compound, space group, theory, result
Cu2Cr3GeS8, R-3m, DFT-r2SCAN, plasma frequency 1.45 eV; rms Fermi velocity 1.98 ×10⁵ m/s; resistivity times mean free path 49.0 ×10⁻¹⁶ Ω m²; lowest plasma frequency 0.82 eV; highest plasma frequency 1.68 eV; resistivity times mean free path along best axis 36.2 ×10⁻¹⁶ Ω m²
Ba4YNb3O12, Im-3m, DFT-r2SCAN, plasma frequency 2.23 eV; rms Fermi velocity 2.99 ×10⁵ m/s; resistivity times mean free path 31.3 ×10⁻¹⁶ Ω m²; spin polarisation of current 63 %
K2Hg2Bi, Immm, r2SCAN+rVV10, plasma frequency 4.04 eV; rms Fermi velocity 8.72 ×10⁵ m/s; resistivity times mean free path 29.3 ×10⁻¹⁶ Ω m²; lowest plasma frequency 0.45 eV; highest plasma frequency 5.16 eV; resistivity times mean free path along best axis 19.1 ×10⁻¹⁶ Ω m²
MoMnCo2, P4/mmm, DFT-r2SCAN, plasma frequency 4.46 eV; rms Fermi velocity 3.64 ×10⁵ m/s; resistivity times mean free path 10.5 ×10⁻¹⁶ Ω m²; lowest plasma frequency 4.23 eV; highest plasma frequency 4.88 eV; resistivity times mean free path along best axis 8.45 ×10⁻¹⁶ Ω m²
Hf3Ag5, P4/mmm, DFT-r2SCAN, plasma frequency 3.59 eV; rms Fermi velocity 3.87 ×10⁵ m/s; resistivity times mean free path 16.9 ×10⁻¹⁶ Ω m²; lowest plasma frequency 3.58 eV; highest plasma frequency 3.59 eV; resistivity times mean free path along best axis 16.6 ×10⁻¹⁶ Ω m²
Ca2AgAu3Sn4, P-4m2, DFT-r2SCAN, plasma frequency 5.13 eV; rms Fermi velocity 8.15 ×10⁵ m/s; resistivity times mean free path 15.9 ×10⁻¹⁶ Ω m²; lowest plasma frequency 4.98 eV; highest plasma frequency 5.20 eV; resistivity times mean free path along best axis 15.0 ×10⁻¹⁶ Ω m²
La2MgPd3Al4, P-4m2, DFT-r2SCAN, plasma frequency 4.00 eV; rms Fermi velocity 4.14 ×10⁵ m/s; resistivity times mean free path 13.7 ×10⁻¹⁶ Ω m²; lowest plasma frequency 2.42 eV; highest plasma frequency 4.59 eV; resistivity times mean free path along best axis 10.5 ×10⁻¹⁶ Ω m²
La2RhAuCd4, Amm2, DFT-r2SCAN, plasma frequency 3.22 eV; rms Fermi velocity 4.73 ×10⁵ m/s; resistivity times mean free path 23.9 ×10⁻¹⁶ Ω m²; lowest plasma frequency 2.15 eV; highest plasma frequency 4.15 eV; resistivity times mean free path along best axis 14.7 ×10⁻¹⁶ Ω m²
FeCu3Al6, P3m1, DFT-r2SCAN, plasma frequency 3.50 eV; rms Fermi velocity 5.26 ×10⁵ m/s; resistivity times mean free path 23.0 ×10⁻¹⁶ Ω m²; lowest plasma frequency 1.82 eV; highest plasma frequency 4.08 eV; resistivity times mean free path along best axis 17.3 ×10⁻¹⁶ Ω m²
BaRhZn2, R3m, DFT-r2SCAN, plasma frequency 3.60 eV; rms Fermi velocity 5.04 ×10⁵ m/s; resistivity times mean free path 21.4 ×10⁻¹⁶ Ω m²; lowest plasma frequency 2.19 eV; highest plasma frequency 4.13 eV; resistivity times mean free path along best axis 17.5 ×10⁻¹⁶ Ω m²
Sc2InN, R-3m, DFT-r2SCAN, plasma frequency 4.42 eV; rms Fermi velocity 4.98 ×10⁵ m/s; resistivity times mean free path 13.3 ×10⁻¹⁶ Ω m²; lowest plasma frequency 2.83 eV; highest plasma frequency 5.03 eV; resistivity times mean free path along best axis 10.5 ×10⁻¹⁶ Ω m²
Sc3HfTi2N6, C2/m, DFT-r2SCAN, plasma frequency 5.49 eV; rms Fermi velocity 6.39 ×10⁵ m/s; resistivity times mean free path 10.8 ×10⁻¹⁶ Ω m²; lowest plasma frequency 5.43 eV; highest plasma frequency 5.56 eV; resistivity times mean free path along best axis 10.7 ×10⁻¹⁶ Ω m²
SrAu4In2Al, R-3m, DFT-r2SCAN, plasma frequency 5.57 eV; rms Fermi velocity 9.63 ×10⁵ m/s; resistivity times mean free path 16.0 ×10⁻¹⁶ Ω m²; lowest plasma frequency 2.64 eV; highest plasma frequency 6.56 eV; resistivity times mean free path along best axis 11.8 ×10⁻¹⁶ Ω m²
Pd7CuAs2, I4/mmm, DFT-r2SCAN, plasma frequency 4.68 eV; rms Fermi velocity 5.85 ×10⁵ m/s; resistivity times mean free path 14.6 ×10⁻¹⁶ Ω m²; lowest plasma frequency 4.22 eV; highest plasma frequency 5.48 eV; resistivity times mean free path along best axis 11.1 ×10⁻¹⁶ Ω m²
Y4RhSe2S, P2/m, DFT-r2SCAN, plasma frequency 2.85 eV; rms Fermi velocity 3.39 ×10⁵ m/s; resistivity times mean free path 22.1 ×10⁻¹⁶ Ω m²; lowest plasma frequency 2.50 eV; highest plasma frequency 3.13 eV; resistivity times mean free path along best axis 18.7 ×10⁻¹⁶ Ω m²
Mg2GaSn, P4/mmm, DFT-r2SCAN, plasma frequency 8.63 eV; rms Fermi velocity 13.2 ×10⁵ m/s; resistivity times mean free path 9.12 ×10⁻¹⁶ Ω m²; lowest plasma frequency 8.40 eV; highest plasma frequency 8.73 eV; resistivity times mean free path along best axis 9.05 ×10⁻¹⁶ Ω m²
Dy2NiSn6, Cmmm, DFT-r2SCAN, plasma frequency 4.47 eV; rms Fermi velocity 7.76 ×10⁵ m/s; resistivity times mean free path 20.3 ×10⁻¹⁶ Ω m²; lowest plasma frequency 2.49 eV; highest plasma frequency 5.45 eV; resistivity times mean free path along best axis 13.7 ×10⁻¹⁶ Ω m²
Ti4NbNi4P4, I4/m, DFT-r2SCAN, plasma frequency 2.76 eV; rms Fermi velocity 2.19 ×10⁵ m/s; resistivity times mean free path 15.5 ×10⁻¹⁶ Ω m²; lowest plasma frequency 2.56 eV; highest plasma frequency 3.11 eV; resistivity times mean free path along best axis 12.8 ×10⁻¹⁶ Ω m²
Ce2UN4, Pbam, DFT-r2SCAN, plasma frequency 0.97 eV; rms Fermi velocity 0.82 ×10⁵ m/s; resistivity times mean free path 45.0 ×10⁻¹⁶ Ω m²; lowest plasma frequency 0.69 eV; highest plasma frequency 1.34 eV; resistivity times mean free path along best axis 24.2 ×10⁻¹⁶ Ω m²
MgIn2Bi2, Cm, r2SCAN+rVV10, plasma frequency 3.06 eV; rms Fermi velocity 6.57 ×10⁵ m/s; resistivity times mean free path 37.7 ×10⁻¹⁶ Ω m²; lowest plasma frequency 2.10 eV; highest plasma frequency 3.92 eV; resistivity times mean free path along best axis 24.2 ×10⁻¹⁶ Ω m²
NbVNi, Amm2, DFT-r2SCAN, plasma frequency 2.07 eV; rms Fermi velocity 1.67 ×10⁵ m/s; resistivity times mean free path 20.5 ×10⁻¹⁶ Ω m²; lowest plasma frequency 1.85 eV; highest plasma frequency 2.36 eV; resistivity times mean free path along best axis 16.7 ×10⁻¹⁶ Ω m²
ZrNiP, P-6m2, DFT-r2SCAN, plasma frequency 4.41 eV; rms Fermi velocity 4.29 ×10⁵ m/s; resistivity times mean free path 11.5 ×10⁻¹⁶ Ω m²; lowest plasma frequency 4.40 eV; highest plasma frequency 4.44 eV; resistivity times mean free path along best axis 10.5 ×10⁻¹⁶ Ω m²
CaGaBi2, P4/mmm, r2SCAN+rVV10, plasma frequency 6.65 eV; rms Fermi velocity 11.1 ×10⁵ m/s; resistivity times mean free path 13.1 ×10⁻¹⁶ Ω m²; lowest plasma frequency 4.21 eV; highest plasma frequency 7.58 eV; resistivity times mean free path along best axis 10.6 ×10⁻¹⁶ Ω m²
La3YRh8, R3m, DFT-r2SCAN, plasma frequency 3.45 eV; rms Fermi velocity 4.38 ×10⁵ m/s; resistivity times mean free path 18.6 ×10⁻¹⁶ Ω m²; lowest plasma frequency 3.25 eV; highest plasma frequency 3.54 eV; resistivity times mean free path along best axis 17.7 ×10⁻¹⁶ Ω m²